Formula & Symmetry & Method & Result \\
\hline
ordered Hf$_{0.25}$Ti$_{0.75}$C & Pm$\bar{3}$m & DFT (r2SCAN) & average frequency weighted by the Hf partial VDOS 182 cm^-1; average frequency weighted by the Ti partial VDOS 287 cm^-1; average frequency weighted by the C partial VDOS 573 cm^-1 \\
ZnAl$_2$SeS$_3$ & P1 & DFT (r2SCAN) & average frequency weighted by the Zn partial VDOS 144 cm^-1; average frequency weighted by the Al partial VDOS 329 cm^-1; average frequency weighted by the Se partial VDOS 157 cm^-1; average frequency weighted by the S partial VDOS 263 cm^-1 \\
Ga(SO$_4$)F & P$\bar{1}$ & DFT (r2SCAN) & average frequency weighted by the Ga partial VDOS 237 cm^-1; average frequency weighted by the S partial VDOS 706 cm^-1; average frequency weighted by the O partial VDOS 538 cm^-1; average frequency weighted by the F partial VDOS 339 cm^-1 \\
ordered Sn$_{0.25}$Ge$_{0.75}$ & P$\bar{4}$m2 & DFT (r2SCAN) & average frequency weighted by the Sn partial VDOS 136 cm^-1; average frequency weighted by the Ge partial VDOS 179 cm^-1 \\
BaLu$_2$O$_4$ & Cmcm & DFT (r2SCAN) & average frequency weighted by the Ba partial VDOS 118 cm^-1; average frequency weighted by the Lu partial VDOS 134 cm^-1; average frequency weighted by the O partial VDOS 375 cm^-1 \\
CrW2Se2S4 & R3m & r²SCAN+rVV10 & average phonon frequency 253 cm^-1; Debye temperature from the mean lattice vibrational frequency 486 K; maximum phonon gap 80 cm^-1; zero-point energy 47.1 meV atom⁻¹; c$_v$ at 298 K 0.276 J/g·K \\
AgAlSeS & I2$_1$2$_1$2$_1$ & DFT (r2SCAN) & average frequency weighted by the Ag partial VDOS 68 cm^-1; average frequency weighted by the Al partial VDOS 318 cm^-1; average frequency weighted by the Se partial VDOS 153 cm^-1; average frequency weighted by the S partial VDOS 257 cm^-1 \\
Sr$_5$Bi$_3$F & I4/mcm & r²SCAN+rVV10 & average frequency weighted by the Sr partial VDOS 101 cm^-1; average frequency weighted by the Bi partial VDOS 68 cm^-1; average frequency weighted by the F partial VDOS 234 cm^-1 \\
Rb2MoO3(SeO3) & Pnma & DFT (r2SCAN) & average frequency weighted by the Rb partial VDOS 80 cm^-1; average frequency weighted by the Mo partial VDOS 278 cm^-1; average frequency weighted by the Se partial VDOS 241 cm^-1; average frequency weighted by the O partial VDOS 422 cm^-1 \\
PdRuF$_6$ & R$\bar{3}$ & DFT (r2SCAN) & average frequency weighted by the Pd partial VDOS 156 cm^-1; average frequency weighted by the Ru partial VDOS 272 cm^-1; average frequency weighted by the F partial VDOS 312 cm^-1 \\
YbPdH$_3$ & Pm$\bar{3}$m & DFT (r2SCAN) & average frequency weighted by the Yb partial VDOS 80 cm^-1; average frequency weighted by the Pd partial VDOS 118 cm^-1; average frequency weighted by the H partial VDOS 811 cm^-1 \\
ZnMnTeSe & R3m & r²SCAN+rVV10 & average frequency weighted by the Zn partial VDOS 145 cm^-1; average frequency weighted by the Mn partial VDOS 157 cm^-1; average frequency weighted by the Te partial VDOS 114 cm^-1; average frequency weighted by the Se partial VDOS 142 cm^-1 \\
NbCoP & Pnma & DFT (r2SCAN) & average frequency weighted by the Nb partial VDOS 190 cm^-1; average frequency weighted by the Co partial VDOS 220 cm^-1; average frequency weighted by the P partial VDOS 351 cm^-1 \\
Cs$_3$Y$_2$Br$_9$ & R$\bar{3}$c & r²SCAN+rVV10 & average frequency weighted by the Cs partial VDOS 45 cm^-1; average frequency weighted by the Y partial VDOS 155 cm^-1; average frequency weighted by the Br partial VDOS 92 cm^-1 \\
HfGeSe & P4/nmm & DFT (r2SCAN) & average frequency weighted by the Hf partial VDOS 122 cm^-1; average frequency weighted by the Ge partial VDOS 183 cm^-1; average frequency weighted by the Se partial VDOS 169 cm^-1 \\
Ba$_6$Sc$_2$W$_3$O$_{18}$ & R$\bar{3}$m & DFT (r2SCAN) & average frequency weighted by the Ba partial VDOS 106 cm^-1; average frequency weighted by the Sc partial VDOS 284 cm^-1; average frequency weighted by the W partial VDOS 193 cm^-1; average frequency weighted by the O partial VDOS 408 cm^-1 \\